{"compound": "AlPS4", "space_group": "P-42c", "method": "HSE06", "calculated minimum direct band gap [eV]": 4.11}
{"compound": "K3CuMg2F9", "space_group": "C2/m", "method": "HSE06", "calculated minimum direct band gap [eV]": 4.48}
{"compound": "Na2Mg3Cl8", "space_group": "R-3m", "method": "r²SCAN", "calculated minimum direct band gap [eV]": 6.04}
{"compound": "C5H14AsF3O2P2", "space_group": "P-1", "method": "r2SCAN+rVV10", "calculated minimum direct band gap [eV]": 5.66}